With PBEsol, we obtain for In4MgCa3 (P4/mmm, #123) a cell volume V of 208.0 Å³ and a number of atoms in the cell of 8.
With SevenNet-0 (machine-learned potential), we obtain for HfGeSi2O8 (C2, #5) a cell volume of 461.8 Å³, a number of atoms in the cell of 24 and a volume per atom of 19.24 Å³.